AlZnAgMg (F-43m, #216) by r2SCAN -> energy above hull (E_hull) 100 meV per atom, atomisation energy per atom 2.45 eV atom⁻¹, DOS at the Fermi level 0.28 per eV per atom, Sommerfeld constant without mass enhancement 2.64 mJ/(mol K²), crystallographic density Dx 5.65 g/cm^3
Al4Co5Ge (P4/mmm, #123) by PBEsol+DMFT -> Sommerfeld coefficient 25.08 mJ/(mol K²)
Ga2Ir (Fm-3m, #225) by a learned potential, harmonic, on a structure that the potential relaxed and DFT didn't -> upper edge divided by lower edge of the lowest-frequency gap in the phonon spectrum computed with a machine-learning force field (1 without a gap) 1, vibrational zero-point energy calculated with a machine learning force field 26.3 meV per atom, vibrational entropy at 298 K from a machine-learning potential 114.6 J/(mol K)
InAu3 (Pm-3m, #221) by PBEsol -> min. optical phonon freq. at Γ (imag. as negative) 54.86 cm⁻¹, average linear CTE at 300 K 22.83 ppm/°C, Grüneisen coefficient at a temperature of 300 K 4.229, Cp (300 K) 107.84 J/(mol K), absolute entropy at 298.15 K 210.20 J/(mol K)
FeMn4V5 (P4/mmm, #123) by r2SCAN -> energy above hull (E_hull) 6 meV per atom, atomisation energy per atom 4.29 eV atom⁻¹, DOS at the Fermi level 0.60 per eV per atom, Sommerfeld constant without mass enhancement 14.3 mJ/(mol K²), crystallographic density Dx 6.64 g/cm^3
TcSi (P213, #198) by r2SCAN -> energy above hull (E_hull) 0.0 meV per atom, atomisation energy per atom 5.99 eV atom⁻¹, DOS at the Fermi level 0.68 per eV per atom, Sommerfeld constant without mass enhancement 3.22 mJ/(mol K²), crystallographic density Dx 7.84 g/cm^3 [experiment: density 7.848 g/cm³ (X-ray)]
AlRuW2 (Cmmm, #65) by PBEsol+DMFT -> Sommerfeld coefficient 8.256 mJ/(mol K²)
Ir3CoZr2Si4 (P-4m2, #115) by r2SCAN -> energy above hull (E_hull) 54 meV per atom, atomisation energy per atom 6.52 eV atom⁻¹, DOS at the Fermi level 0.44 per eV per atom, Sommerfeld constant without mass enhancement 10.4 mJ/(mol K²), crystallographic density Dx 10.14 g/cm^3, formation energy with SOC -0.907 eV atom⁻¹